DFT results

RbFeRuCl6 (space group C2); r2SCAN+U+rVV10; unit cell volume 496.8 Å³; number of atoms in the cell 18; volume per atom 27.60 Å³
ZrNbAlC (space group P-3m1); BEEF-vdW; unit cell volume (8 atoms) 127.9 Å³
Cu3Zn2O5 (space group P2/m); DFT-r2SCAN; unit cell volume (20 atoms) 220.6 Å³
Bi2PtO4 (space group P4/ncc); DFT-r2SCAN; unit cell volume (Z = 4) 451.6 Å³
Na2CsH3 (space group Immm); SevenNet-l3i5 (machine-learned potential); unit cell volume (Z = 2) 246.4 Å³
4H-Ag (space group P63/mmc); vdW-DF; unit cell volume (4 atoms) 75.13 Å³
TiZrSe2S4 (space group Pm); HSE06+D3(BJ); unit cell volume 155.4 Å³; number of formula units Z 1
Al5GaP5As (space group P3m1); PET-OMat-S (machine-learned potential); unit cell volume (Z = 1) 255.7 Å³; volume per atom 21.31 Å³